We ran r²SCAN+D3(BJ)-ATM on Rb3Sc3Te4Se2 (C2/m) and found that its volume of the unit cell is 756.7 Å³ and its number of atoms in the cell is 24.
We ran MACE-MPA-0 (machine-learned potential) on TaNb5S6 (P-31m) and found that its unit cell volume (Z = 1) is 188.8 Å³.
When Sr2PdLi (P4/mmm) is calculated with SCAN, the unit cell volume is 123.0 Å³, the number of formula units Z is 1 and the volume per atom is 30.75 Å³.
We ran GGA-PBEsol on Ga4P3N (Cm) (remark: doubtful: it relaxed to a cell whose proportions differ from the given one's by over 8%) and found that its volume of the unit cell is 285.1 Å³ and its number of formula units Z is 2.
When ScInN2 (C2/m) is calculated with WC, the unit cell volume is 193.3 Å³, the number of atoms in the cell is 16 and the volume per atom is 12.08 Å³.
When Mg2Cd3STe4 (Imm2) is calculated with GGA-PBEsol, the volume of the conventional unit cell (20 atoms) is 631.0 Å³.
When GaB3N4 (C2/m) is calculated with r²SCAN+D3(BJ), the cell volume (Z = 4) is 318.6 Å³ and the volume per atom is 9.956 Å³.
When TiRhCuPb (F-43m) is calculated with revTPSS, the unit cell volume (16 atoms) is 252.0 Å³.
We ran GGA-PBE on Sc3Al8Si (P4/mmm) and found that its unit cell volume is 204.4 Å³, its number of formula units Z is 1 and its volume per atom is 17.03 Å³.
When L21 ZnCo2Ge is calculated with SevenNet-l3i5 (machine-learned potential), the cell volume V (16 atoms) is 189.5 Å³ and the volume per atom is 11.84 Å³.
When MgBi2TiO6 (R3) is calculated with MACE-MPA-0 (machine-learned potential), the unit cell volume (hexagonal axes, Z = 3) is 391.9 Å³ and the volume per atom is 13.06 Å³.
When kesterite-type Cu2ZnSiTe4 is calculated with r²SCAN, the unit cell volume (Z = 2) is 425.3 Å³.